DFT results

## CaNb2N2 in P63/mmc
r²SCAN results
bulk modulus B0: 198 GPa

## SrCa7Pd2 in Fm-3m
r2SCAN, for the best-conducting or the mean polarisation results
first plasmon energy Ep (best-conducting or mean polarisation): 4.57 eV

## RbGd2CuS4 in Cmcm
GGA-PBE results
net magnetic moment μ: 0.0 μB per atom

## rock-salt zirconium monophosphide
r²SCAN results
electronic density of states near the Fermi level (within about 0.2 eV): 0.442 states/eV per atom
average Fermi velocity: 8.313 10⁵ m/s